Computed values

Formula, Symmetry, Theory, Remark, Magnetic moment per formula unit [μB]
Ba3ZrTiRuO9, Amm2, HISS, another spin order may be lower, 2.00
rhombohedral nickel subsulfide, "R32, rhombohedral", r²SCAN-L, -, 0.00
BiI2Cl, Immm, r²SCAN+D4, -, 0.00
monoclinic RbPbBiFe2S6, "C2/m, monoclinic", r2SCAN, -, 0.00
orthorhombic URh2B2C, "Fmmm, orthorhombic", PBEsol, another spin order may be lower, 1.80
TiS, I41md, r2SCAN, -, 0.00
monoclinic Sr4Mn2O7, "C2/m, monoclinic", r²SCAN+U, -, 0.00
orthorhombic TiW3, "Immm, orthorhombic", r2SCAN, -, 0.00
CdBe2Se3, Fdd2, r2SCAN, -, 0.00
LaFe5As3, Cmcm, r2SCAN, -, 13.38
cubic Na2MnH6, "Fm-3m, cubic", HSE06, another spin order may be lower, 3.00
triclinic Mn4ZrTiSe8, "P-1, triclinic", HSE06, another spin order may be lower, 20.00
CrPtTe4, P2/m, HSE06, other calculations of this phase find no net moment, 2.84
Hf3Mn3GaSb2, P-62m, PBEsol, another spin order may be lower, 7.6
tetragonal MnRu4Al5, "P4/mmm, tetragonal", r2SCAN, -, 0.00
monoclinic Zr4Fe2Al5, "P2/m, monoclinic", r2SCAN, -, 2.89
rhombohedral Y3Ni8Ag, "R3m, rhombohedral", r2SCAN, -, 0.97
cubic CaMoPt, "F-43m, cubic", PBE, -, 0.00
CuGa7Al7BiAs16, C2, HSE06, -, 0.00
triclinic Hg3FeO6, "P-1, triclinic", r2SCAN, -, 0.00
monoclinic lutetium molybdate, "C2/c, monoclinic", r2SCAN, -, 0.00
tetragonal ZrMn3Pd12, "P4/mmm, tetragonal", PBEsol, other calculations of this phase find no net moment, 13.30
Na4NiPdCr2F14, C2/m, r2SCAN, "doubtful: a missing or small moment may come from starting with too little spin, or none; another spin order may be lower", 10.00
YBO3, Cmcm, HSE06, -, 0.00
orthorhombic HfTi3N2, "Amm2, orthorhombic", r²SCAN+rVV10, -, 0.00
rhombohedral Zn3BN3, "R32, rhombohedral", r2SCAN, the magnetic order is undecided, 0.27
orthorhombic EuOsB4, "Cmmm, orthorhombic", r2SCAN, -, 6.29
K3Tc4O12, P23, r²SCAN+rVV10, the magnetic order is undecided, 1.44
monoclinic C14H10CuO4, "P21/c, monoclinic", r²SCAN+rVV10, -, 1.00
NiAs-type scandium monotelluride, "P63/mmc, hexagonal", r²SCAN+rVV10, -, 0.00
monoclinic Cs2KP7, "Cm, monoclinic", r²SCAN+rVV10, -, 0.00
orthorhombic Mn2TiO5, "Cmcm, orthorhombic", r2SCAN, other calculations of this phase find no net moment, 8.0